Calculated properties

r²SCAN+rVV10 run on AsBa3ClO [No. 11] finished: electron mass (along b) = 0.41 m_e, electron mass (at 3° from a) = 0.59 m_e, electron mass (at 3° from the normal to the ab plane) = 6.0 m_e
r²SCAN+rVV10 with HSE06 band edges run on Ga2InTe3 [No. 12], N_Te, site 4i at 0.15 0 0.05 finished: transition level above valence band (+1/0) = 0.01 eV, transition level below conduction band (+1/0) = 1.61 eV, transition level above valence band (0/-1) = 0.23 eV, transition level below conduction band (0/-1) = 1.39 eV
DFT (r2SCAN) run on Al6PdSr2Zn [No. 148] finished: colour CIELAB (L*) = 81, colour CIELAB (a*) = 1, colour CIELAB (b*) = 0.00, colour CIELAB (C*) = 1
hybrid DFT (HSE06) run on (0 0 1)-oriented BiHfTi surface [No. 62], 9.1 Å film finished: calculated band gap = 0.0 eV
r²SCAN+rVV10 with HSE06 band edges run on AlAs3Sr3 [No. 64], As_Al, in the growth that favours it most finished: formation energy with Fermi level in mid gap = 1.45 eV
DFT (r2SCAN) run on P2O5-doped SiO2 glass (11.7 mol% P2O5) (remark: a learned potential made the glass) finished: static dielectric constant = 4.180
DFT (r2SCAN) run on N4PuSr3 [No. 42] finished: effective density of valence states at 300 K = 3.5e+19 per cm³, distance to the next valence band of its spin = 0.57 eV, distance to the valence top of the other spin = 0.59 eV
DFT (r2SCAN) run on ZrW2O8 (zirconium tungstate) [No. 31] finished: strongest Raman line = 792 cm-1, strongest Raman line percent of area = 15, strongest Raman line efficiency = 130 ×10⁻⁹ per cm per sr, total Raman efficiency = 850 ×10⁻⁹ per cm per sr, mean electronic permittivity = 3.31
MACE-MPA-0 (machine-learned potential) run on TiMnRhGe [F-43m], -0.8% biaxial strain in the (001) plane finished: volume = 14 Å³ per atom
rev-vdW-DF2 run on AlCuScSn [No. 47] finished: density of states within about 0.4 eV of the Fermi level = 0.373 states/eV per atom
r²SCAN+rVV10 run on Ca3AsP [P21/c], at 600 K finished: cubic forces at classical thermal displacements percent of harmonic = 24, four phonon percent of heat carrying phonons scattering = 13, tunnelling percent of conductivity = 32
DFT (r2SCAN) run on C4GeMoW2 [No. 156], +0.5% biaxial strain in the (11-20) plane finished: lowest optical phonon at the zone centre (negative if imaginary) = 57.44 cm⁻¹